DFT results

Sb3GaPAs3 in #25 | LDA | unit cell volume 185.6 Å³ | number of formula units Z 1